First-principles data

HSE06 (on a learned potential's structures, which DFT didn't relax again where its forces were small, with any size correction from that potential's own relaxations, and in HSE06's lattice) gives NiSnTeO6 (P-31c, no. 163) (remark: here with no correction for the supercell's size) a HSE06 migration barrier of interstitial Cu along the lowest-energy path of 0.53 eV.